Crystal, Space group, Functional, Result
ErPtGe, Pnma, r2SCAN, density of states at the Fermi energy including spin-orbit interaction 0.38 per eV per atom
MnIrZn2, I4/mmm, r2SCAN, density of states at the Fermi energy including spin-orbit interaction 0.35 per eV per atom; spin-orbit-corrected cohesive energy E_coh 3.47 eV/atom
simple cubic Bi, -, r²SCAN+rVV10, density of states at the Fermi energy including spin-orbit interaction 0.55 per eV per atom
TaZn2, P63/mmc, r2SCAN, density of states at the Fermi energy including spin-orbit interaction 0.32 per eV per atom; spin-orbit-corrected cohesive energy E_coh 3.64 eV/atom
WPt2Au, P4/mmm, r2SCAN, density of states at the Fermi energy including spin-orbit interaction 0.47 per eV per atom
Mg4In3Bi4, Immm, r²SCAN+rVV10, density of states at the Fermi energy including spin-orbit interaction 0.32 per eV per atom
AgIrTe2, R-3m, r²SCAN+rVV10, density of states at the Fermi energy including spin-orbit interaction 0.014 per eV per atom
Hf3FeAl12, P4/mmm, r2SCAN, density of states at the Fermi energy including spin-orbit interaction 0.32 per eV per atom; spin-orbit-corrected cohesive energy E_coh 4.43 eV/atom